| Compound | Symmetry | Theory | Remark | Result |
|---|---|---|---|---|
| monoclinic MgBa2O3 | C2/c, no. 15 | r2SCAN | - | formation energy -2.80 eV/atom |
| orthorhombic SnCuNb | Pnma, no. 62 | PBEsol | without LO-TO splitting | highest zone-center phonon 272 cm-1 |
| tetragonal GaMg2CuSe4 | I-42m, no. 121 | r2SCAN | - | hole mass (in the ab plane) 1.8 m_e; hole mass (along c) 1.7 m_e |
| tetragonal NiTiGe | P4/nmm, no. 129 | PBEsol | - | lowest optical phonon at the zone centre (negative if imaginary) 123.3 cm⁻¹ |